formula	space group	method	tin 5s occupation number per atom	occupied Sn 5s band center relative to the valence band maximum [eV]	tin 5p occupation number per atom	occupied Sn 5p band center relative to the valence band maximum [eV]	vanadium 3d occupation number per atom	occupied V 3d band center relative to the valence band maximum [eV]
Mg30SnVO32	P4/mmm	r2SCAN+U	1.7	-4.81	1.1	-6.78	3.6	-1.48